Crystal, Space group, Theory, Remark, Result
tetragonal Al4As4CdS, "I-4, #82", r²SCAN, -, unit cell volume (Z = 2) 463.2 Å³; volume per atom 23.16 Å³
cubic BiGaNb6, "Pm-3, #200", MACE-MPA-0 (machine-learned potential), -, cell volume 148.3 Å³; number of atoms in the cell 8
hexagonal GeRuTa, "P-6m2, #187", r²SCAN, -, cell volume V 45.77 Å³; number of atoms in the cell 3
rhombohedral As2Ga2Si2Sr, "R-3m, #166", r2SCAN+rVV10, -, "conventional cell volume (hexagonal axes, Z = 3) 479.4 Å³"
monoclinic C2Ge2PbSi2Ta, "P2, #3", PET-MAD-S 1.6 (machine-learned potential), -, unit cell volume 144.6 Å³; number of formula units Z 1
tetragonal AlIn2PSb2, "I-4m2, #119", PET-OMAD-S (machine-learned potential), -, unit-cell volume 353.6 Å³; number of formula units Z 2
1T-vanadium dichloride, -, HSE06+D3, -, unit cell volume (Z = 1) 61.83 Å³
W, Im-3m, rVV10, -, conventional cell volume 32.92 Å³; number of atoms in the cell 2
TiFe3In2, P4/mmm, r²SCAN, doubtful, volume of the unit cell (6 atoms) 94.16 Å³
tetragonal GeMg4Mn4Si3, "I4mm, #107", r²SCAN, not the ground state, unit-cell volume 382.5 Å³; number of atoms in the cell 24
rhombohedral Au3P2Rb3, "R-3m, #166", GGA-PBEsol, -, unit cell volume (hexagonal axes) 677.0 Å³; number of atoms in the cell 24; volume per atom 28.21 Å³
monoclinic KLa2RbSe4, "C2/m, #12", PET-OMat-S+D3(BJ) (machine-learned potential), -, unit cell volume (16 atoms) 518.2 Å³
MgTi2O5, Pmmn, GGA-PBEsol, -, cell volume V 192.1 Å³; number of atoms in the cell 16; volume per atom 12.01 Å³
orthorhombic AgCaGe2Mn, "F222, #22", r²SCAN, -, cell volume V 396.4 Å³; number of atoms in the cell 20
orthorhombic calcium thioaluminate, "Cccm, #66", r²SCAN, -, cell volume V 616.5 Å³; number of atoms in the cell 28; volume per atom 22.02 Å³
rhombohedral CsF6Fe, "R-3m, #166", WC, -, unit-cell volume (hexagonal axes) 421.5 Å³; number of formula units Z 3
orthorhombic AuCuPtSc, "Pmmm, #47", r²SCAN, -, unit cell volume 63.85 Å³; number of formula units Z 1; volume per atom 15.96 Å³
rhombohedral CaF6Sn, "R-3, #148", GGA-PBE, -, volume of the unit cell (hexagonal axes) 461.8 Å³; number of formula units Z 3
K2NiF4-type Ba2S4Zr, -, r2SCAN+rVV10, -, unit cell volume 387.7 Å³; number of formula units Z 2; volume per atom 27.69 Å³
orthorhombic CuLaSn2, "Cmcm, #63", r²SCAN, -, unit cell volume 391.3 Å³; number of formula units Z 4
RbCdSbBr6, P312, GGA-PBEsol, -, volume of the unit cell (Z = 1) 336.0 Å³; volume per atom 37.33 Å³
BaCu(SeO3)2, C2/c, r2SCAN+U, -, unit cell volume (Z = 4) 665.6 Å³
Cu2In2Te3S, C2, HSE, -, cell volume 449.1 Å³; number of formula units Z 2; volume per atom 28.07 Å³
orthorhombic MoPt3, "Pmmn, #59", r2SCAN+SOC, -, cell volume 121.4 Å³; number of formula units Z 2
rhombohedral GaInMgO4, "R3m, #160", HSE, -, volume of the unit cell (hexagonal axes) 243.4 Å³; number of atoms in the cell 21
Sr2RhIr3, R-3m, r²SCAN, -, "conventional cell volume (hexagonal axes, 18 atoms) 342.0 Å³"
monoclinic Ga2NbO8Sb, "P2, #3", r²SCAN, -, unit cell volume 126.8 Å³; number of atoms in the cell 12
trigonal GeInTe3, "P-31m, #162", r²SCAN, -, volume of the unit cell 335.5 Å³; number of atoms in the cell 10; volume per atom 33.55 Å³
trigonal C2SiTi, "P3m1, #156", GGA-PBEsol, -, volume of the conventional unit cell 139.0 Å³; number of atoms in the cell 12
monoclinic Ag2B2S2SeTe, "C2, #5", HSE, -, cell volume (16 atoms) 296.1 Å³; volume per atom 18.51 Å³
tetragonal CuSb3Ti2, "P-4m2, #115", SG4, -, unit cell volume (6 atoms) 114.3 Å³
monoclinic CSe3Tl2, "C2/c, #15", r²SCAN, -, cell volume V (24 atoms) 675.1 Å³; volume per atom 28.13 Å³